Computed values

Compound; Space group; Theory; Sommerfeld constant [mJ/(mol K²)]
rhombohedral VHfAl2N4; R3m; PBEsol+DMFT; 6.272